Simulation summary

According to Boltzmann equation in r²SCAN, NaScS₂ in R3̄m has a share of the lattice thermal conductivity that is tunnelling between modes at 300 K by the Boltzmann equation in r2SCAN of 2.00 %, a ratio of the best direction's lattice thermal conductivity to the worst's at 300 K by the Boltzmann equation in r2SCAN of 2.48, a lattice thermal conductivity in its worst direction at 300 K by the Boltzmann equation in r2SCAN of 3.25 W/(m K), a mean width of the phonons, as a share of their frequency, at 300 K by the Boltzmann equation in r2SCAN of 1.40 %, a mean lattice thermal conductivity at 300 K by the Boltzmann equation in r2SCAN of 6.44 W/(m K) and a mean lattice thermal conductivity in r2SCAN at 300 K in grains of 20 nm of 3.7 W/(m K).

According to Boltzmann equation in r²SCAN+rVV10, germanium disulfide in Ibam has a share of the lattice thermal conductivity that is tunnelling between modes at 300 K by the Boltzmann equation in r2SCAN of 1.53 %, a ratio of the best direction's lattice thermal conductivity to the worst's at 300 K by the Boltzmann equation in r2SCAN of 22.20, a lattice thermal conductivity in its worst direction at 300 K by the Boltzmann equation in r2SCAN of 0.85 W/(m K), a mean width of the phonons, as a share of their frequency, at 300 K by the Boltzmann equation in r2SCAN of 2.12 % and a mean lattice thermal conductivity in r2SCAN with dispersion forces at 300 K of 6.9 W/(m K).

According to Boltzmann equation in r²SCAN+rVV10, Zn₄(P₂S₆)₃ in C2/m has a share of the lattice thermal conductivity that is tunnelling between modes at 300 K by the Boltzmann equation in r2SCAN of 9.00 %, a ratio of the best direction's lattice thermal conductivity to the worst's at 300 K by the Boltzmann equation in r2SCAN of 2.56, a lattice thermal conductivity in its worst direction at 300 K by the Boltzmann equation in r2SCAN of 0.90 W/(m K), a mean width of the phonons, as a share of their frequency, at 300 K by the Boltzmann equation in r2SCAN of 1.80 % and a mean lattice thermal conductivity at 300 K by the Boltzmann equation in r2SCAN of 1.55 W/(m K).

According to Boltzmann equation in r²SCAN, BeZnSi₂P₄ in I4̄ has a share of the lattice thermal conductivity that is tunnelling between modes at 300 K by the Boltzmann equation in r2SCAN of 0.17 %, a ratio of the best direction's lattice thermal conductivity to the worst's at 300 K by the Boltzmann equation in r2SCAN of 1.08, a lattice thermal conductivity in its worst direction at 300 K by the Boltzmann equation in r2SCAN of 37.37 W/(m K), a mean width of the phonons, as a share of their frequency, at 300 K by the Boltzmann equation in r2SCAN of 0.37 % and a mean lattice thermal conductivity in r2SCAN at 300 K of 39.44 W/(m K).

At the Boltzmann equation in r²SCAN+rVV10 level, inverse perovskite Sr₃GeO in Pnma shows a share of the lattice thermal conductivity that is tunnelling between modes at 300 K by the Boltzmann equation in r2SCAN of 15.44 %, a ratio of the lattice thermal conductivity in r2SCAN with dispersion forces at 300 K in the best direction to that in the worst of 1.1, a lattice thermal conductivity in r2SCAN with dispersion forces at 300 K in the worst direction of 1.95 W/(m K), a mean width of the phonons, as a share of their frequency, in r2SCAN with dispersion forces at 300 K of 2.7 % and a mean lattice thermal conductivity at 300 K by the Boltzmann equation in r2SCAN of 1.99 W/(m K).

According to Boltzmann equation in r²SCAN, BiTiNbO6 in P1 has a share of the lattice thermal conductivity that is tunnelling between modes at 300 K by the Boltzmann equation in r2SCAN of 26.48 %, a ratio of the best direction's lattice thermal conductivity to the worst's at 300 K by the Boltzmann equation in r2SCAN of 1.82, a lattice thermal conductivity in its worst direction at 300 K by the Boltzmann equation in r2SCAN of 1.77 W/(m K), a mean width of the phonons, as a share of their frequency, at 300 K by the Boltzmann equation in r2SCAN of 3.69 % and a mean lattice thermal conductivity in r2SCAN at 300 K of 2.39 W/(m K).

According to Boltzmann equation in r²SCAN, Nd₂C₂S in C2/c has a share of the lattice thermal conductivity that is tunnelling between modes at 300 K by the Boltzmann equation in r2SCAN of 1.85 % and a mean width of the phonons, as a share of their frequency, at 300 K by the Boltzmann equation in r2SCAN of 2.19 %.

At the Boltzmann equation in r²SCAN+rVV10 level, Al₂BiP in I4̄2d shows a share of the lattice thermal conductivity that is tunnelling between modes at 300 K by the Boltzmann equation in r2SCAN of 0.43 %, a ratio of the best direction's lattice thermal conductivity to the worst's at 300 K by the Boltzmann equation in r2SCAN of 1.19, a lattice thermal conductivity in its worst direction at 300 K by the Boltzmann equation in r2SCAN of 20.27 W/(m K), a mean width of the phonons, as a share of their frequency, at 300 K by the Boltzmann equation in r2SCAN of 0.55 %, a mean lattice thermal conductivity at 300 K by the Boltzmann equation in r2SCAN of 22.84 W/(m K) and a mean lattice thermal conductivity in r2SCAN with dispersion forces at 300 K in grains of 20 nm of 2.39 W/(m K).